DFT results

Task: estimate the r²SCAN and r²SCAN+rVV10 result for tetragonal ordered AlSb<sub>0.5</sub>P<sub>0.5</sub> [P-4m2].
Answer: maximum Pockels coefficient r<sub>max</sub> 1.08 pm/V, largest product of the cubed refractive index and the Pockels coefficient 28.6 pm/V and max. EO figure of merit n³r/ε<sub>r</sub> (ε<sub>r</sub> parallel to the field) 2.65 pm/V

Task: estimate the r²SCAN+rVV10 and r²SCAN result for tetragonal Ag<sub>2</sub>GaAlSe<sub>4</sub> (silver gallium aluminum selenide) [I-4].
Answer: vibrational frequency with the highest IR intensity 354 cm⁻¹, highest infrared intensity among the vibrational modes 649 km/mol, sum of IR intensities 1676 km/mol and highest polar LO phonon frequency 373 cm⁻¹